Computed values

We ran GGA-PBE on Hf2Ti3N5 in #71 and found that its unit cell volume is 209.3 Å³ and its number of formula units Z is 2.
We ran optPBE-vdW on Hg3SSe2 in #36 and found that its unit cell volume (Z = 4) is 720.1 Å³.
We ran r2SCAN+rVV10 on wurtz-kesterite Ag2ZnSiS4 and found that its unit cell volume (Z = 2) is 328.5 Å³.
When HgZnTe2 in #160 is calculated with r²SCAN, the unit cell volume (hexagonal axes, 12 atoms) is 381.0 Å³ and the volume per atom is 31.75 Å³.
We ran r2SCAN+U on SrGeVO5 in #15 and found that its unit cell volume is 399.4 Å³ and its number of atoms in the cell is 32.
When CClN in #129 is calculated with PET-MAD-S 1.6+D3(BJ) (machine-learned potential), the unit cell volume is 124.4 Å³ and the number of atoms in the cell is 6.
We ran GGA-PBEsol on NiCuAl2 in #123 and found that its unit cell volume (4 atoms) is 48.95 Å³.
We ran r²SCAN on Sr2Zn2In in #15 and found that its unit cell volume (Z = 4) is 551.0 Å³.
When NbCuSn in P63/mmc is calculated with HSE06, the unit cell volume (Z = 2) is 101.6 Å³ and the volume per atom is 16.93 Å³.
We ran optB88-vdW on Fe4HfSi3 in P4/mmm and found that its unit cell volume (8 atoms) is 93.64 Å³.
We ran r²SCAN on Ag2HgSnS3Te in Cm and found that its unit cell volume (16 atoms) is 427.3 Å³ and its volume per atom is 26.71 Å³.
When Mg6TlGaN in #216 is calculated with r²SCAN, the unit cell volume (36 atoms) is 661.9 Å³ and the volume per atom is 18.39 Å³.
We ran GGA-PBEsol on TiNi2Si in #225 and found that its unit cell volume is 188.0 Å³, its number of atoms in the cell is 16 and its volume per atom is 11.75 Å³.
When YAlB4 in #55 is calculated with r²SCAN, the unit cell volume (24 atoms) is 244.8 Å³.
We ran PET-MAD-S 1.6 (machine-learned potential) on LaPt2Zn2 in #69 and found that its unit cell volume is 387.8 Å³, its number of formula units Z is 4 and its volume per atom is 19.39 Å³.
When SrV2O5 in Pmmn is calculated with GGA-PBEsol, the unit cell volume (16 atoms) is 208.2 Å³.
We ran PBEsol0 on LiH3N3C3O3Cl in #160 and found that its unit cell volume (hexagonal axes) is 484.2 Å³ and its number of formula units Z is 3.
When Na2V3O5(PO4)2 in #56 is calculated with r2SCAN+U, the unit cell volume (Z = 4) is 1019 Å³.
When MgAg2SiTe4 in #121 is calculated with N12, the unit cell volume is 489.8 Å³ and the number of formula units Z is 2.
We ran r2SCAN+rVV10 on PtNi3Si4 in #11 and found that its unit cell volume is 202.0 Å³, its number of formula units Z is 2 and its volume per atom is 12.63 Å³.
When BaCaF4 in #141 is calculated with r²SCAN, the unit cell volume is 395.4 Å³ and the number of formula units Z is 4.
We ran r²SCAN on Sr2PdPtPb6 in #38 and found that its unit cell volume is 586.5 Å³ and its number of atoms in the cell is 20.
When frankdicksonite (barium fluoride) is calculated with WC, the unit cell volume is 233.3 Å³, the number of atoms in the cell is 12 and the volume per atom is 19.44 Å³.
When CdHgSSe in P3m1 is calculated with LDA, the unit cell volume is 103.7 Å³ and the number of formula units Z is 1.